DFT results

Fe1 Ge2 Mg6 [P-62m, hexagonal], under biaxial strain of -4.5% in the (11-20) plane by r2SCAN => average volume per atom 17.6 Å³ per atom
antifluorite disodium telluride, (111) facet, Na termination above Te by r2SCAN+rVV10 => E_surf 0.27 J/m2